Calculated properties

[GGA-PBEsol] ScZrCo2 [Fm-3m] (remark: doubtful): density of electronic states g(E) within roughly 0.4 eV on either side of the Fermi level = 0.719 states/eV per atom, largest atomic spin magnetic moment = 0.683 μ_B
[GGA-PBEsol] In6P2As3Sb [P3m1]: density of electronic states g(E) within roughly 0.4 eV on either side of the Fermi level = 0.475 states/eV per atom
[GGA-PBEsol] Nb5Bi [C2/m], substitutional Sb impurity at the Bi site (SbBi), 1 in 4: density of electronic states g(E) within roughly 0.4 eV on either side of the Fermi level = 0.831 states/eV per atom
[rVV10+SOC] HfPd5Zn [P4/mmm], neutral native Pd interstitial (Pd_i), 28-atom cell: density of electronic states g(E) within roughly 0.4 eV on either side of the Fermi level = 0.535 states/eV per atom
[r²SCAN] Y3Hg2Al7 [R-3m]: density of electronic states g(E) within roughly 0.4 eV on either side of the Fermi level = 0.327 states/eV per atom
[HSE] L12 PtNi3 [Pm-3m], substitutional Au impurity at the Pt site (AuPt), 1 in 8 (remark: doubtful: the cells may be in different spin or electronic states, so their differences needn't come from the stated change): density of electronic states g(E) within roughly 0.4 eV on either side of the Fermi level = 0.347 states/eV per atom, spin polarisation near the Fermi level = -59.06 %, total spin magnetic moment of the cell = 27.21 μ_B, largest atomic spin magnetic moment = 1.114 μ_B
[SCAN+rVV10] CaCo2SiGe [I4mm], substitutional Zn impurity at the Si site (ZnSi), 1 in 5: density of electronic states g(E) within roughly 0.4 eV on either side of the Fermi level = 0.464 states/eV per atom
[r²SCAN] Ti2MnPd3Cd2 [Fmmm] (remark: doubtful): density of electronic states g(E) within roughly 0.4 eV on either side of the Fermi level = 0.755 states/eV per atom, spin polarisation near the Fermi level = -39.12 %, largest atomic spin magnetic moment = 3.680 μ_B
[HISS] TiNb2AlC2 [P63/mmc]: density of electronic states g(E) within roughly 0.4 eV on either side of the Fermi level = 0.228 states/eV per atom, VRH shear modulus G = 157.4 GPa, Young's modulus E in the Hill approximation = 382.4 GPa, stiffness matrix element C11 = 436.2 GPa, stiffness matrix element C12 = 112.3 GPa, stiffness matrix element C13 = 133.7 GPa
[r2SCAN+D4] arsenic dioxide [Pmna], at 6 GPa: density of electronic states g(E) within roughly 0.4 eV on either side of the Fermi level = 0.016 states/eV per atom
[HSEsol] Y8FeGa2 [C2/m]: density of electronic states g(E) within roughly 0.4 eV on either side of the Fermi level = 0.652 states/eV per atom
[HSE] YSc3Cu4 [P4/mmm], substitutional Nb impurity at the Sc site (NbSc) (site 3 of 3), 1 in 12 (remark: doubtful: the average over energy may be far from the value at the Fermi level itself, and can even change the other way): density of electronic states g(E) within roughly 0.4 eV on either side of the Fermi level = 0.562 states/eV per atom
[HSEsol] YNi4Zn8 [C2/m], substitutional Pd impurity at the Ni site (PdNi), 1 in 8: density of electronic states g(E) within roughly 0.4 eV on either side of the Fermi level = 0.377 states/eV per atom
[GGA-PBEsol] ordered Sr0.5Ca0.5AgF4 [I422]: density of electronic states g(E) within roughly 0.4 eV on either side of the Fermi level = 0.443 states/eV per atom, formation energy referenced to the I4/mcm phases of CaAgF4 and SrAgF4 = 2.715 meV per atom
[GGA-PBEsol] Cr2RuPt [Pmmm]: density of electronic states g(E) within roughly 0.4 eV on either side of the Fermi level = 1.110 states/eV per atom
[HSE] CoIn2 [Fddd], +1.5% uniaxial strain along [001], other dimensions held: density of electronic states g(E) within roughly 0.4 eV on either side of the Fermi level = 0.442 states/eV per atom, strain-induced change in total energy = 2.192 meV per atom, stress along the uniaxial loading direction (positive for tension) = 2.546 GPa